Compound	Symmetry	Functional	Complexity factor of the holes in HSE06	Hole mass in HSE06, in the lightest direction [mₑ]	Hole mass in HSE06, in the heaviest direction [mₑ]	Least vertical distance from the holes' band to the next, near its edge, in HSE06 [eV]	Assured complexity factor of the holes in HSE06	Assured density-of-states mass of the holes in HSE06 [mₑ]
rhombohedral As2 Te2 W1	R3m	HSE06 hybrid DFT	4.0	0.38	1.84	0.86	1.1	0.86
hexagonal C2 Mg1 Si2	P-6m2	HSE06 hybrid DFT	19.3	0.15	2.10	1.95	19.3	2.80